monoclinic BiZnSr2Sb (No. 11) by r2SCAN+rVV10 => real part of the dielectric function at 633 nm 16, imaginary permittivity ε″ at 633 nm 7.1
tetragonal Pt6MgY (No. 123) by r2SCAN => real part of the dielectric function at 633 nm 7.1, imaginary permittivity ε″ at 633 nm 21
tetragonal Pd4S (No. 114) by r2SCAN => real part of the dielectric function at 633 nm -0.16, imaginary permittivity ε″ at 633 nm 15
orthorhombic Ir5LaSi2 (No. 71) by r2SCAN => real part of the dielectric function at 633 nm -2.2, imaginary permittivity ε″ at 633 nm 21
orthorhombic GaIr2MgBa2 (No. 72) by r2SCAN => real part of the dielectric function at 633 nm 2.5, imaginary permittivity ε″ at 633 nm 19
tetragonal Ga3Zn4CuBa2 (No. 115) by r2SCAN => real part of the dielectric function at 633 nm -5.4, imaginary permittivity ε″ at 633 nm 18
orthorhombic Zn5Hf (No. 65) by r2SCAN => real part of the dielectric function at 633 nm -4.2, imaginary permittivity ε″ at 633 nm 21
cubic AlIrFeNb (No. 216) by r2SCAN => real part of the dielectric function at 633 nm 13, imaginary permittivity ε″ at 633 nm 22
monoclinic PtNi2Se6 (No. 12) by r2SCAN+rVV10 => real part of the dielectric function at 633 nm -0.58, imaginary permittivity ε″ at 633 nm 23
tetragonal Pd3IrSc4 (No. 123) by r2SCAN => real part of the dielectric function at 633 nm -4.3, imaginary permittivity ε″ at 633 nm 7.9
SrCaY2In4 (R-3m) by r2SCAN => real part of the dielectric function at 633 nm -0.36, imaginary permittivity ε″ at 633 nm 29
TlSe-type InGaSe2 (I4/mcm) by r2SCAN+rVV10 => real part of the dielectric function at 633 nm 9.6, imaginary permittivity ε″ at 633 nm 2.8
trigonal Zn2Pt3Zr (No. 164) by r2SCAN => real part of the dielectric function at 633 nm -5.4, imaginary permittivity ε″ at 633 nm 16
LaPt3Ge (Cmcm) by r2SCAN => real part of the dielectric function at 633 nm 0.76, imaginary permittivity ε″ at 633 nm 18
MgNi9Ge2 (P4/mmm) by r2SCAN => real part of the dielectric function at 633 nm -12, imaginary permittivity ε″ at 633 nm 27
hexagonal In3Ni2La (No. 191) by r2SCAN => real part of the dielectric function at 633 nm -3.3, imaginary permittivity ε″ at 633 nm 16
orthorhombic Zn5PtCa2 (No. 63) by r2SCAN => real part of the dielectric function at 633 nm -13, imaginary permittivity ε″ at 633 nm 15
tetragonal SnAlMg6 (No. 123) by r2SCAN => real part of the dielectric function at 633 nm -24, imaginary permittivity ε″ at 633 nm 31
Y3Pt2Zn3 (P-62m) by r2SCAN => real part of the dielectric function at 633 nm -7.4, imaginary permittivity ε″ at 633 nm 14
monoclinic AgCaO2 (No. 12) by r2SCAN => real part of the dielectric function at 633 nm 1.3, imaginary permittivity ε″ at 633 nm 7.2
CuPdPtSe4 (Imma) by r2SCAN => real part of the dielectric function at 633 nm 5.2, imaginary permittivity ε″ at 633 nm 18
NdGa6 (P4/nbm) by r2SCAN => real part of the dielectric function at 633 nm 0.99, imaginary permittivity ε″ at 633 nm 37
orthorhombic Ga3Rh2Y (No. 63) by r2SCAN => real part of the dielectric function at 633 nm -7.7, imaginary permittivity ε″ at 633 nm 17
tetragonal InScLa2 (No. 139) by r2SCAN => real part of the dielectric function at 633 nm -6.6, imaginary permittivity ε″ at 633 nm 27